Computed values

| formula | space group | method | result |
|---|---|---|---|
| triclinic IrCoSr2O6 | P-1, triclinic | r²SCAN+U | unit cell volume 246.4 Å³; number of atoms in the cell 20 |
| orthorhombic CuPdCa | Imma, orthorhombic | PET-OMat-S (machine-learned potential) | unit cell volume 218.4 Å³; number of formula units Z 4 |
| hexagonal Al5CuAg4 | P-6m2, hexagonal | PBEsol | unit cell volume (10 atoms) 156.1 Å³; volume per atom 15.61 Å³ |
| NbS | P-6m2 | SOGGA | unit cell volume 29.91 Å³; number of atoms in the cell 2 |